Simulation summary

Calculations on Al₄TeS₅ [P1] with r2SCAN yield a cell volume V of 233.7 Å³ and a number of formula units Z of 1.
With HSE06+D3, we obtain for SrAg2GeS4 [I-42m] a volume of the conventional unit cell of 343.2 Å³, a number of formula units Z of 2 and a volume per atom of 21.45 Å³.
Calculations on Sn₂O₃ [C2/m] with LDA yield a conventional cell volume (20 atoms) of 292.1 Å³.
Calculations on Mn₂Cr₃ [I4/mmm] with r²SCAN+rVV10 yield a cell volume (Z = 2) of 136.8 Å³ and a volume per atom of 13.68 Å³.
Calculations on BiK₂CsF₆ [R3] with HSE06 yield a cell volume V (hexagonal axes) of 674.9 Å³ and a number of formula units Z of 3.
Calculations on SiGe₂P₄ [P2₁/m] with PET-OMAD-S (machine-learned potential) yield a unit cell volume (Z = 2) of 310.3 Å³ and a volume per atom of 22.17 Å³.
Calculations on Zn₃HgCd₃Se₇ [R3m] with PET-MAD-S 1.6 (machine-learned potential) yield a volume of the unit cell (hexagonal axes) of 1103 Å³ and a number of atoms in the cell of 42.
Calculations on GaLuRb₂Br₆ [R3̄] with HSE06 yield a unit-cell volume (hexagonal axes) of 1122 Å³, a number of formula units Z of 3 and a volume per atom of 37.40 Å³.
With r²SCANh, we obtain for Ag2CdZn3Ga2S8 [P1] a conventional cell volume (16 atoms) of 339.5 Å³.
With MACE-MPA-0 (machine-learned potential), we obtain for AlGaO₃ [R3m] a conventional cell volume (hexagonal axes) of 147.2 Å³ and a number of atoms in the cell of 15.
With rev-vdW-DF2, we obtain for α-GeS a cell volume of 167.3 Å³ and a number of atoms in the cell of 8.
With r²SCAN+rVV10, we obtain for NiRbP [P4/nmm] a cell volume V (Z = 2) of 165.1 Å³ and a volume per atom of 27.52 Å³.
Calculations on CoNiPS₃ [Pmn2₁] with r²SCAN+rVV10 yield a cell volume V (Z = 2) of 171.6 Å³.
Calculations on Mo2GaN [P63/mmc] with r2SCAN yield a volume of the unit cell (8 atoms) of 101.3 Å³.
With r2SCAN, we obtain for HgK₂RbF₆ [P2₁/c] a cell volume (20 atoms) of 384.4 Å³.
With r2SCAN, we obtain for Ga₈Rh₃Ho₃ [Immm] a cell volume V of 493.6 Å³, a number of atoms in the cell of 28 and a volume per atom of 17.63 Å³.